Simulation summary

- NiPt$_2$ [I4/mmm]: SevenNet-l3i5 (machine-learned potential) unit cell volume (Z = 2) 82.30 Å³
- Zn$_5$S$_3$Se$_2$ [R3m]: Stillinger-Weber (force field) unit cell volume (hexagonal axes) 630.5 Å³, number of formula units Z 3
- Tb2Te4O11 [C2/c]: r2SCAN unit-cell volume 994.2 Å³, number of formula units Z 4, volume per atom 14.62 Å³
- In$_2$Ni$_2$O$_7$ [Imma]: r2SCAN cell volume (Z = 4) 441.8 Å³
- B2 ZrRu [Pm-3m]: SCAN volume of the conventional unit cell (2 atoms) 34.38 Å³
- Heusler GaTiNi$_2$ [Fm-3m]: r2SCAN unit-cell volume (16 atoms) 198.2 Å³
- CrY [Pbcm]: r2SCAN conventional cell volume (80 atoms) 1882 Å³
- Ga$_4$InP$_2$As$_3$ [Imm2]: GFN1-xTB (tight binding) unit-cell volume 472.9 Å³, number of formula units Z 2, volume per atom 23.64 Å³
- BaSiSO$_6$ [F-43m]: MACE-MPA-0 (machine-learned potential) volume of the conventional unit cell 399.7 Å³, number of formula units Z 4
- Co2ZrSi [Cmcm]: r2SCAN volume of the conventional unit cell 221.3 Å³, number of atoms in the cell 16, volume per atom 13.83 Å³
- SnHg$_2$S$_2$Te [Imm2]: PBEsol volume of the unit cell 286.4 Å³, number of atoms in the cell 12, volume per atom 23.87 Å³
- delta′-Al$_3$Li [Pm-3m]: AM05 unit cell volume (4 atoms) 63.76 Å³